{"compound": "Ga₂Zr₅C₃", "space_group": "R-3m", "system": "element: Ga", "method": "PBEsol, harmonic", "lowest non-acoustic phonon frequency at Γ using the PBEsol functional (negative values denote imaginary modes) [cm-1]": 61, "highest Γ-point phonon frequency without LO-TO splitting (PBEsol) [cm-1]": 600, "minimum phonon wavenumber over wave vectors that double the unit cell (DFT-PBEsol, negative when imaginary) [cm-1]": 35, "most negative phonon frequency (PBEsol, 0 if no imaginary modes) [cm-1]": 0, "ω_max (PBEsol phonons) [cm-1]": 631, "mean vibrational frequency calculated with the PBEsol functional [cm-1]": 290}